{"compound": "caesium manganese chloride", "space_group": "R-3m, no. 166", "measured": "refractive index = 1.693 (I, at 629 nm, in the basal plane), refractive index = 1.7241 (I, at 579.1 nm, along c)", "method": "r2SCAN+U+rVV10 shifted to the HSE06 gap", "n_o(589 nm)": 1.77, "refractive index n in the crystallographic c direction at λ = 589 nm": 1.78}
{"compound": "barium copper hafnium selenide BaCu2HfSe4", "space_group": "I222, no. 23", "method": "r2SCAN+rVV10 shifted to the HSE06 gap", "refractive index along the a axis at 589 nm": 2.82, "refractive index n along [010] at λ = 589 nm": 2.89, "refractive index n in the crystallographic c direction at λ = 589 nm": 2.96}
{"compound": "Hg2(HF2)F3", "space_group": "Cmcm, no. 63", "method": "r2SCAN shifted to the HSE06 gap", "refractive index along the a axis at 589 nm": 1.61, "refractive index n along [010] at λ = 589 nm": 1.53, "refractive index n in the crystallographic c direction at λ = 589 nm": 1.61}
{"compound": "Rb2K2P3", "space_group": "Cmcm", "method": "r2SCAN+rVV10 shifted to the HSE06 gap", "refractive index along the a axis at 589 nm": 1.68, "refractive index n along [010] at λ = 589 nm": 2.46, "refractive index n in the crystallographic c direction at λ = 589 nm": 3.83}
{"compound": "CuInHfSe4", "space_group": "Imma", "method": "r2SCAN shifted to the HSE06 gap", "refractive index along the a axis at 589 nm": 3.93, "refractive index n along [010] at λ = 589 nm": 3.44, "refractive index n in the crystallographic c direction at λ = 589 nm": 3.76}
{"compound": "potassium lead scandium chloride KPb2ScCl8", "space_group": "P2/m, no. 10", "method": "r2SCAN+rVV10 shifted to the HSE06 gap", "refractive index at 589 nm at 35° to the c axis": 1.90, "RI at 589 nm (vibration direction 36° from a)": 1.94, "refractive index n along [010] at λ = 589 nm": 1.94}
{"compound": "Cs3Mo2O6F3", "space_group": "P63/mmc", "method": "r2SCAN shifted to the HSE06 gap", "n_o(589 nm)": 1.87, "refractive index n in the crystallographic c direction at λ = 589 nm": 1.65}
{"compound": "RbNp2SbS8", "space_group": "Cm, no. 8", "method": "r2SCAN+rVV10 shifted to the HSE06 gap", "RI (λ = 589 nm, ⊥ ab plane)": 2.36, "refractive index along the a axis at 589 nm": 2.86, "refractive index n along [010] at λ = 589 nm": 2.87}
{"compound": "YBiO2F2", "space_group": "P-4m2, no. 115", "method": "r2SCAN shifted to the HSE06 gap", "n_o(589 nm)": 2.09, "refractive index n in the crystallographic c direction at λ = 589 nm": 2.10}
{"compound": "WSe2", "space_group": "P-6m2", "measured": "WSe2 (2H, P63/mmc): refractive index = 4.35 (single crystal, in the basal plane, 298 K, long-wavelength limit, interference fringes); WSe2 (P63/mmc): refractive index = 4.5 (at 589 nm, only one index listed)", "method": "r2SCAN shifted to the HSE06 gap + spin-orbit coupling", "n_o(589 nm)": 4.43, "refractive index n in the crystallographic c direction at λ = 589 nm": 3.20}
{"compound": "Bi2CoPdO6", "space_group": "P21/c", "method": "r2SCAN+U shifted to the HSE06 gap", "refractive index n in the crystallographic c direction at λ = 589 nm": 3.48, "refractive index n along [010] at λ = 589 nm": 3.54, "refractive index at 589 nm normal to the bc plane": 3.64}
{"compound": "C13H14O4", "space_group": "P-1, no. 2", "method": "r2SCAN+rVV10 shifted to the HSE06 gap", "refractive index at 589 nm at 24° to the c axis": 1.56, "n (λ = 589 nm, E at 29° to b)": 1.63, "RI at 589 nm (vibration direction 31° from a)": 1.69}